Simulation summary

1. Y<sub>4</sub>CuTeSe<sub>2</sub> (P2/m): r²SCAN+rVV10 principal EFG component V<sub>zz</sub> at the Cu site -4.02 ×10²¹ V/m², η of the EFG at Cu 0.79, Cu quadrupolar coupling constant C<sub>Q</sub> (absolute value) 21.4 MHz, highest nuclear quadrupole resonance frequency of copper 11.7 MHz, principal EFG component V<sub>zz</sub> at the Te site 3.86 ×10²¹ V/m², η of the EFG at Te 0.08
2. PbHgO (P4/nmm): hybrid DFT (HSE06) calculated electronic band gap E<sub>g</sub> with SOC included 0.00 eV